Simulation summary

At the r2SCAN+rVV10 level, RbBaSb (P63/mmc) shows a magnetic moment of 0.00 μB/formula unit.